Simulation summary

[r2SCAN+rVV10] hexagonal MoP(10-10) on top of cubic Ca3BiN(100) (remark: this method failed a lab check: work of separation): interfacial work of separation = 1.75 J/m^2
[DFT (r2SCAN)] EuCr2As2 (I4/mmm), (001) surface, ending in half a plane of Eu over As: surface energy σ = 0.81 J/m^2
[DFT (r2SCAN)] La2TiRh4Sb3 (P-4m2, no. 115): EFG tensor eigenvalue V_zz for La = 3.90 ×10²¹ V/m², electric field gradient asymmetry η at the lanthanum nucleus = 0.66, magnitude of C_Q(La) = 19.4 MHz, La NQR frequency ν_NQR (highest line) = 3.97 MHz, EFG tensor eigenvalue V_zz for Ti = 1.18 ×10²¹ V/m², electric field gradient asymmetry η at the titanium nucleus = 0.00
[SevenNet-l3i5 (machine-learned potential)] Mn7Ni3 (C2/m, no. 12) (remark: not the ground state): polycrystalline shear modulus in the Voigt-Reuss-Hill approximation = 78.50 GPa, polycrystalline Young's modulus (Hill) = 196.8 GPa, isotropic Poisson ratio (VRH) = 0.253, v_L (polycrystal) = 5.276 km s⁻¹, S-wave velocity of the polycrystalline material = 3.033 km s⁻¹, Debye temperature from elastic constants = 452.2 K
[a hydrogen-like model (on r2SCAN+rVV10's band mass)] anti-K2NiF4-type Ca4Bi2O, P interstitial (P_i) (remark: a hydrogen-like estimate): E_A − E_V = 0.01 eV, deepest defect energy level (above the VBM or below the CBM, whichever is closer) = 0.01 eV
[DFT (r2SCAN)] Sr2TiO3F2 (P4/nmm, no. 129): rms atomic displacement of strontium per Cartesian direction at 0 K = 0.040 Å, rms atomic displacement of titanium per Cartesian direction at 0 K = 0.038 Å, rms atomic displacement of oxygen per Cartesian direction at 0 K = 0.060 Å, rms atomic displacement of fluorine per Cartesian direction at 0 K = 0.067 Å
[r2SCAN+U] Sr2CoO4 (Cmce, no. 64): magnetization = 0.38 T
[hybrid DFT (HSE06)] silicon (Si), substitutional Al dopant complexed with a substitutional Ge dopant (Al_Si–Ge_Si): binding energy (energy released on pairing) for Fermi energy at the valence band edge = 0.05 eV, binding energy (energy released on pairing) for Fermi energy at mid-gap = 0.05 eV, binding energy (energy released on pairing) for Fermi energy at the conduction band edge = 0.05 eV, binding energy (energy released on pairing) for neutral pair from neutral constituents = 0.05 eV
[r2SCAN+rVV10] indium monosulfide (InS) (P63/mmc, no. 194), for T = 300 K: median mean free path of heat-carrying phonons = 82 nm, median group velocity of heat-carrying phonons = 1.8 km s⁻¹, median lifetime of heat-carrying phonons = 40 ps
[hybrid DFT (HSE06)] Cs2MnGaS4 (Fddd, no. 70): calculated band gap = 1.11 eV
[r2SCAN+U] KAg2FeV2O8 (P-3): ρ = 4.75 g/cm³, decomposition energy (negative if stable) = -6 meV atom⁻¹
[SevenNet-0+D3(BJ) (machine-learned potential)] CsYS2 (R-3m, no. 166): lowest optical phonon frequency at Γ (imaginary shown as negative) = 61.03 cm-1